{"formula": "Zr3Ni4", "sg": "I4/mmm", "xc": "r²SCAN+rVV10", "density of states within about 0.2 eV of the Fermi energy [states/eV per atom]": 0.821}
{"formula": "CoIrMnSn", "sg": "No. 216", "xc": "MVS", "density of states within about 0.2 eV of the Fermi energy [states/eV per atom]": 0.303, "Fermi velocity averaged over the Fermi surface [10⁵ m/s]": 6.278, "degree of spin polarisation around EF [%]": 36.45, "maximum local spin moment [μB]": 3.633}
{"formula": "HgLaSiZn₂", "sg": "No. 107", "xc": "BLYP", "density of states within about 0.2 eV of the Fermi energy [states/eV per atom]": 0.308}
{"formula": "Si₂TaTi₂", "sg": "No. 127", "xc": "r2SCAN", "density of states within about 0.2 eV of the Fermi energy [states/eV per atom]": 0.406}
{"formula": "ordered Zr₂In₀.₅Ga₀.₅", "sg": "No. 12", "xc": "r2SCAN", "density of states within about 0.2 eV of the Fermi energy [states/eV per atom]": 0.644}
{"formula": "Au5Ge", "sg": "C2/m", "xc": "r2SCAN", "density of states within about 0.2 eV of the Fermi energy [states/eV per atom]": 0.319}
{"formula": "MoB-type BW", "case": "uniaxially strained by +4.5% along [100]", "xc": "TM", "density of states within about 0.2 eV of the Fermi energy [states/eV per atom]": 0.312, "strain energy [meV atom⁻¹]": 25.10, "uniaxial stress (+ tensile, − compressive) [GPa]": 16.82}
{"formula": "Cd₂HfZn₃", "sg": "No. 123", "xc": "r²SCAN+SOC", "density of states within about 0.2 eV of the Fermi energy [states/eV per atom]": 0.287}
{"formula": "Sn4Bi2P", "sg": "R-3m", "case": "(10-11) surface, 11.0 Å film", "xc": "HSE06", "density of states within about 0.2 eV of the Fermi energy [states/eV per atom]": 0.371}
{"formula": "RhTa₄ (110) surface", "sg": "No. 87", "case": "slab thickness = 10.1 Å", "xc": "LDA", "density of states within about 0.2 eV of the Fermi energy [states/eV per atom]": 1.320}
{"formula": "In₂Sn₇ (0001) surface", "sg": "No. 162", "case": "slab thickness = 8.6 Å", "xc": "r2SCAN", "density of states within about 0.2 eV of the Fermi energy [states/eV per atom]": 0.425}
{"formula": "MnP-type PdSi", "sg": "Pnma", "xc": "LDA", "density of states within about 0.2 eV of the Fermi energy [states/eV per atom]": 0.281}